With r²SCAN+rVV10, we obtain for As2Se2S in R-3m an EFG Vzz (As) of -0.088 ×10²¹ V/m², a (Vxx − Vyy)/Vzz at the As site of 0.00, a magnitude of CQ(As) of 0.659 MHz, a max. NQR freq. (As) of 0.330 MHz, an EFG Vzz (Se) of -4.51 ×10²¹ V/m² and a (Vxx − Vyy)/Vzz at the Se site of 0.00.